Simulation summary

Mg₅Ga₄Al₄ (#87) by r2SCAN -> elastic constant C11 92.1 GPa, elastic constant C12 40.7 GPa, elastic constant C13 49.7 GPa, elastic constant C33 98.2 GPa, elastic constant C44 26.7 GPa, elastic constant C66 22.3 GPa
SnS (#83) by r2SCAN+rVV10 -> energy above hull (E_hull) 124 meV atom⁻¹, cohesion energy 3.67 eV atom⁻¹, density 4.27 g/cm^3, energy of formation including the spin-orbit interaction -0.389 eV atom⁻¹ [observed: SnS (Pnma): cohesive energy 682 kJ/mol (heats of formation), formation enthalpy -100 kJ/mol (298 K); SnS (orthorhombic, Pnma): density 5.22 g/cm³ (298 K)]
Ba₁₆GdSc₁₄AlO₄₀(100) surface (#6) by r2SCAN -> specific surface energy 0.89 J m⁻²
HfZrMnIr (#216), neutral Ir monovacancy (V_Ir), iridium chemical potential at its upper limit by r2SCAN -> defect formation energy (no ionic relaxation) 3.70 eV
BaCuFeCmO₅ (#99) by HSE06 -> theoretical smallest direct gap 3.03 eV
RbNd₂CuSeS₃ (#63) by r2SCAN+rVV10 -> Cu–S nearest-neighbor distance 2.33 Å, Cu–Se nearest-neighbor distance 2.48 Å, Nd–S nearest-neighbor distance 2.81 Å, Rb–Se nearest-neighbor distance 3.29 Å
IrCuPt₄ (#97) by PBEsol (remark: without LO-TO splitting) -> highest Γ-point phonon frequency 321 cm^-1
BaNbF₆ (#2) by r2SCAN -> principal component of the electric field gradient at the barium site 7.60 ×10²¹ V/m², quadrupole asymmetry parameter for barium 0.58, magnitude of the Ba quadrupole coupling constant 43.4 MHz, highest Ba NQR frequency 22.9 MHz, principal component of the electric field gradient at the niobium site 10.1 ×10²¹ V/m², quadrupole asymmetry parameter for niobium 0.55
CaBi2 (Cmcm) by vdW-DF3-opt2 -> E_form -0.59 eV atom⁻¹
K₄Ba₂SnP₄ (#9) by r2SCAN+rVV10 -> ΔE(VB1–VB2) 0.00 eV
UPu₄O₁₀ (#87) by r2SCAN+U -> theoretical smallest direct gap 0.30 eV, theoretical band gap with SOC 0.34 eV
BeZn₃Te₂S₂ (#5) by MACE-MPA-0 (machine-learned potential) -> E_form -0.62 eV atom⁻¹
AcCrPuO₆ (#163) by r2SCAN+U -> principal component of the electric field gradient at the chromium site -0.85 ×10²¹ V/m², quadrupole asymmetry parameter for chromium 0.00, magnitude of the Cr quadrupole coupling constant 3.07 MHz, highest Cr NQR frequency 1.54 MHz, principal component of the electric field gradient at the actinium site -27.9 ×10²¹ V/m², quadrupole asymmetry parameter for actinium 0.00
ScRuSbO6 (P42nm), at 300 K by r2SCAN -> lattice thermal conductivity κL in the a direction 21 W/(m·K), κ_lat (b axis) 21 W/(m·K), lattice thermal conductivity along [001] 27 W/(m·K)
K₈P₂S (#71) by r2SCAN+rVV10 -> a-axis hole effective mass 3.6 m₀, hole effective mass along the c axis 4.8 m₀, hole eff. mass (b direction) 5.6 m₀
LaPd₂Ge(101) surface (#62), La-terminated, with La and Ge beneath by r2SCAN -> specific surface energy 1.06 J m⁻²